Simulation summary

1. BaAc$_2$ZnO$_5$ (I4/mcm, #140): DFT (r2SCAN) total spin moment per formula unit 0.00 μB